Task: estimate the optB88-vdW result for BaSrSn2Se4 (P2/m).
Answer: unit cell volume 250.5 Å³ and number of atoms in the cell 8

Q: What does DFT-r2SCAN give for vacancy-ordered double perovskite cesium hexaiodostannate(IV)?
A: The volume of the conventional unit cell is 1662 Å³, the number of formula units Z is 4 and the volume per atom is 46.18 Å³.

Q: What does rev-vdW-DF2 give for HgNO3 (P21)?
A: The volume of the unit cell is 625.2 Å³, the number of formula units Z is 8 and the volume per atom is 15.63 Å³.

Q: What does PET-OMat-S (machine-learned potential) give for NaAgGa2Te4 (I-4)?
A: The volume of the conventional unit cell (16 atoms) is 536.2 Å³.

Q: What does DFT-r2SCAN give for SrMg2H6 (P4/mmm)?
A: The volume of the unit cell (9 atoms) is 114.2 Å³.

Q: What does r2SCAN+D3(BJ) give for C₁₀H₁₅N₃O₈ (P1, #1)?
A: The unit cell volume (36 atoms) is 301.8 Å³.

Task: estimate the SevenNet-l3i5 (machine-learned potential) result for Sr₂SeSO₂ (R3m, #160).
Answer: volume of the unit cell (hexagonal axes, Z = 3) 436.4 Å³

Q: What does DFT-r2SCAN give for Fe8Co (I4/mmm)?
A: The cell volume V (18 atoms) is 208.6 Å³ and the volume per atom is 11.59 Å³.

Q: What does DFT-HSE06 give for In₃MgLa₄ (R3̄m, #166)?
A: The unit cell volume (hexagonal axes) is 745.8 Å³ and the number of atoms in the cell is 24.

Task: estimate the DFT-r2SCAN result for Er(HSO4)3 (P21/c).
Answer: unit cell volume (76 atoms) 873.2 Å³

Q: What does DFT-PBEsol give for ytterbium(II) hydride (Pnma, #62)?
A: The volume of the conventional unit cell (12 atoms) is 128.4 Å³.

Task: estimate the r2SCAN+U+rVV10 result for YMnO3 (P21/m).
Answer: volume of the conventional unit cell 111.1 Å³ and number of atoms in the cell 10

Q: What does DFT-r2SCAN give for TiSnO₃ (P2₁/m, #11)?
A: The volume of the unit cell (Z = 2) is 145.0 Å³ and the volume per atom is 14.50 Å³.

Q: What does r2SCAN+rVV10 give for Nb₃O₄N₂Br (Pmm2, #25)?
A: The unit cell volume is 155.8 Å³ and the number of formula units Z is 1.

Task: estimate the DFT-r2SCAN result for NbRbCsCl₄Br₂ (I4̄m2, #119).
Answer: unit cell volume 562.9 Å³ and number of atoms in the cell 18

Task: estimate the PET-OMAD-S (machine-learned potential) result for TiZrHfN₃ (P3m1, #156).
Answer: cell volume 65.06 Å³, number of atoms in the cell 6 and volume per atom 10.84 Å³